Computed values

Crystal & Symmetry & Functional & Result \\
\hline
calcium cobalt silicide CaCo$_{2}$Si$_{2}$ & I4/mmm, #139 & rVV10 & unit cell volume 151.6 Å³; number of atoms in the cell 10 \\
lanthanum copper oxide LaCu$_{7}$O$_{12}$ & Im-3, #204 & r²SCAN+U & cell volume V (Z = 2) 389.2 Å³ \\
Ba3Si2O7 & R3m & DFT-HSE06 & volume of the conventional unit cell (hexagonal axes, 36 atoms) 618.5 Å³ \\
La$_{3}$Pd$_{4}$Zn$_{7}$ intermetallic & C2/m, #12 & DFT-r2SCAN & cell volume (28 atoms) 535.9 Å³ \\
barium platinum bismuth oxide BaPtBiO$_{6}$ & P312, #149 & SevenNet-0 (machine-learned potential) & unit cell volume (9 atoms) 153.4 Å³ \\
BiSbO$_{4}$ & Cmmm, #65 & DFT (LDA) & unit-cell volume 171.0 Å³; number of atoms in the cell 12 \\
SbTiO$_{3}$ & P4mm, #99 & rSCAN & unit cell volume 65.76 Å³; number of atoms in the cell 5 \\
Li4ZnAlAs3 & Cm & DFT-r2SCAN & unit cell volume 315.9 Å³; number of formula units Z 2 \\
calcium silver gold arsenide Ca$_{2}$AgAuAs$_{2}$ & Amm2, #38 & PET-OMAD-S (machine-learned potential) & unit cell volume (48 atoms) 1042 Å³ \\
CoGaNbO6 & #149 & r²SCAN+U & volume of the unit cell 88.92 Å³; number of atoms in the cell 9 \\
hafnium cobalt copper silicide Hf$_{3}$CoCu$_{3}$Si$_{2}$ & P-62m, #189 & r²SCAN+rVV10 & cell volume V 132.6 Å³; number of formula units Z 1; volume per atom 14.73 Å³ \\
Al$_{2}$NP & R3m, #160 & DFT-PBE & cell volume (hexagonal axes) 184.3 Å³; number of formula units Z 3 \\